Simulation summary

1. Au1 Bi1 Pb1 [F4̄3m]: HSE06 (remark: doubtful: it includes the strain energy of another functional's geometry) enthalpy of formation -0.05 eV per atom